Calculated properties

| formula | symmetry | method | remark | result |
|---|---|---|---|---|
| In5N4Sb | R3m, #160 | r²SCAN | - | unit cell volume (hexagonal axes, Z = 3) 561.4 Å³ |
| half-Heusler SnAuY | - | r²SCAN | - | volume of the conventional unit cell 300.5 Å³; number of atoms in the cell 12; volume per atom 25.04 Å³ |
| CuPt-ordered In2AsSb | - | PET-OMat-S (machine-learned potential) | - | unit cell volume (hexagonal axes) 397.0 Å³; number of formula units Z 3; volume per atom 33.08 Å³ |
| N | P63/mmc | rev-vdW-DF2 | doubtful: two programs disagree under rev-vdW-DF2 | unit cell volume (4 atoms) 87.82 Å³ |